Simulation summary

DFT (r2SCAN) predicts that Cr2GaN (space group P63/mmc) has a d ln μ/d ln V of the magnetic moment μ of 0.99 and a B of 151 GPa.
DFT (r2SCAN) gives GaV6P (space group #200) a d ln μ/d ln V of the magnetic moment μ of 0.04 and a B of 200 GPa.
DFT (r2SCAN) predicts that CoTbSi (space group #129) (remark: 4f moments left out) has a d ln μ/d ln V of the magnetic moment μ of 2.06 and a B of 93.6 GPa.
DFT (r2SCAN) gives FeCo2Al8 (space group Immm) a d ln μ/d ln V of the magnetic moment μ of 2.27 and a B of 128 GPa.
DFT (r2SCAN) gives Zn3HfSc2 (space group #164) a d ln μ/d ln V of the magnetic moment μ of 2.20 and a B of 94.9 GPa.
DFT (r2SCAN) gives Co4TmB (space group #191) (remark: 4f moments left out) a d ln μ/d ln V of the magnetic moment μ of 1.23 and a B of 172 GPa.
DFT (r2SCAN) predicts that CuCoHf6 (space group #139) has a d ln μ/d ln V of the magnetic moment μ of 1.48 and a B of 119 GPa.
DFT (r2SCAN) gives Al4FeMn (space group #123) a d ln μ/d ln V of the magnetic moment μ of 2.40 and a B of 114 GPa.
DFT (r2SCAN) predicts that Al4Au3TiLa2 (space group #115) has a d ln μ/d ln V of the magnetic moment μ of 5.31 and a B of 94.1 GPa.
DFT (r2SCAN) predicts that Cu2Rh5Mn (space group #139) has a d ln μ/d ln V of the magnetic moment μ of 0.86 and a B of 215 GPa.
DFT (r2SCAN) gives TaNi2Ru (space group P4/mmm) a d ln μ/d ln V of the magnetic moment μ of 5.49 and a B of 253 GPa.
DFT (r2SCAN) predicts that Zr3FeRu2 (space group P4/mmm) has a d ln μ/d ln V of the magnetic moment μ of 2.83 and a B of 170 GPa.
r²SCAN+U gives MnCuTeO6 (space group #102) a d ln μ/d ln V of the magnetic moment μ of 0.85 and a B of 188 GPa.
DFT (r2SCAN) gives Al4Rh5Ni (space group #123) a d ln μ/d ln V of the magnetic moment μ of 0.67 and a B of 216 GPa.
DFT (r2SCAN) predicts that Eu3LiO4 (space group #62) has a d ln μ/d ln V of the magnetic moment μ of 0.00 and a B of 99.3 GPa.
r²SCAN+U gives Cr2ZrTaO8 (space group Cmmm) a d ln μ/d ln V of the magnetic moment μ of 0.68 and a B of 225 GPa.
r²SCAN+rVV10 predicts that In2EuP2 (space group #194) has a d ln μ/d ln V of the magnetic moment μ of 0.01 and a B of 60.6 GPa.
DFT (r2SCAN) predicts that Al6FeSi2 (space group #189) has a d ln μ/d ln V of the magnetic moment μ of 2.36 and a B of 101 GPa.
DFT (r2SCAN) gives PdCuF5 (space group #71) a d ln μ/d ln V of the magnetic moment μ of -0.70 and a B of 97.2 GPa.
DFT (r2SCAN) predicts that Ir2CuO6 (space group #150) has a d ln μ/d ln V of the magnetic moment μ of 1.42 and a B of 247 GPa.
DFT (r2SCAN) gives Mg7La4Ge6 (space group #12) a d ln μ/d ln V of the magnetic moment μ of 1.22 and a B of 60.8 GPa.
DFT (r2SCAN) predicts that manganese aluminum (space group #141) has a d ln μ/d ln V of the magnetic moment μ of 0.79 and a B of 111 GPa.
r²SCAN+U predicts that manganese metagermanate (space group #51) has a d ln μ/d ln V of the magnetic moment μ of 0.14 and a B of 192 GPa.
DFT (r2SCAN) gives AuPd8 (space group #139) a d ln μ/d ln V of the magnetic moment μ of 1.95 and a B of 179 GPa.
DFT (r2SCAN) gives Fe8MnNb3 (space group #160) a d ln μ/d ln V of the magnetic moment μ of 1.09 and a B of 169 GPa.
DFT (r2SCAN) gives YMnNiGe2 (space group I-4m2) a d ln μ/d ln V of the magnetic moment μ of 0.41 and a B of 111 GPa.
DFT (r2SCAN) predicts that Cu3LaSr2O7 (space group #47) has a d ln μ/d ln V of the magnetic moment μ of 1.34 and a B of 132 GPa.
DFT (r2SCAN) gives Ni3CoZr4 (space group #25) a d ln μ/d ln V of the magnetic moment μ of 4.05 and a B of 142 GPa.
DFT (r2SCAN) gives V4Mn5Al (space group P4/mmm) a d ln μ/d ln V of the magnetic moment μ of 1.49 and a B of 81.8 GPa.
DFT (r2SCAN) gives TaCoIrZn (space group F-43m) a d ln μ/d ln V of the magnetic moment μ of 1.15 and a B of 230 GPa.
DFT (r2SCAN) gives ordered Hf0.75Ti0.25V2 (space group #8) a d ln μ/d ln V of the magnetic moment μ of 6.83 and a B of 114 GPa.